First-principles data

CaCuScTeSe₂ (space group Cmcm, no. 63)
functional: r²SCAN
remark: without LO-TO splitting
highest optical phonon frequency at Γ: 260 1/cm

Mn₂FeZn (space group P4/mmm, no. 123)
functional: GGA-PBEsol
remark: without LO-TO splitting
highest optical phonon frequency at Γ: 329 1/cm

NiCuPb₂ (space group P-3m1, no. 164)
functional: GAM
remark: without LO-TO splitting
highest optical phonon frequency at Γ: 165 1/cm

ordered SnS₀.₈Se₀.₂ (space group I4/mmm, no. 139)
functional: GGA-PBEsol
remark: without LO-TO splitting
highest optical phonon frequency at Γ: 205 1/cm

AlB2-type ScB₂, -1.5% uniaxial deformation along [0001]
functional: SevenNet-0 (machine-learned potential)
remark: without LO-TO splitting
highest optical phonon frequency at Γ: 572 1/cm

In3Ga3Al2Sb8 (space group R3m)
functional: GGA-PBEsol
remark: without LO-TO splitting
highest optical phonon frequency at Γ: 313 1/cm

TiV₃O₆ (space group R3, no. 146)
functional: GGA-PBEsol
remark: doubtful; without LO-TO splitting
highest optical phonon frequency at Γ: 611 1/cm

GeI₂ (space group R-3m, no. 166)
functional: r²SCAN+rVV10
remark: without LO-TO splitting
highest optical phonon frequency at Γ: 176 1/cm

HfZr₄S₃Se₇ (space group P3m1, no. 156)
functional: r²SCAN+D3(BJ)
remark: without LO-TO splitting
highest optical phonon frequency at Γ: 324 1/cm

Ag₄Sn₃Se₈ (space group R-3m, no. 166)
functional: r²SCAN+rVV10
remark: without LO-TO splitting
highest optical phonon frequency at Γ: 230 1/cm

NbPt₂ (space group Immm, no. 71)
functional: optB88-vdW
remark: without LO-TO splitting
highest optical phonon frequency at Γ: 193 1/cm

Heusler NbCo₂Al, biaxial ε∥ = -0.8%, (001) plane
functional: MACE-MPA-0 (machine-learned potential)
remark: without LO-TO splitting
highest optical phonon frequency at Γ: 330 1/cm

CdSn₄O₅ (space group I-4m2, no. 119), in the CdZn₄O₅ lattice
functional: r²SCAN
remark: without LO-TO splitting
highest optical phonon frequency at Γ: 599 1/cm

SnIrSe (space group P2₁/c, no. 14)
functional: r²SCAN
remark: without LO-TO splitting
highest optical phonon frequency at Γ: 267 1/cm

MgMnTeO₆ (space group P-31c, no. 163)
functional: r²SCAN+U
remark: without LO-TO splitting
highest optical phonon frequency at Γ: 732 1/cm

MgHf₂O₅ (space group Cmcm, no. 63)
functional: GGA-PBEsol
remark: without LO-TO splitting
highest optical phonon frequency at Γ: 731 1/cm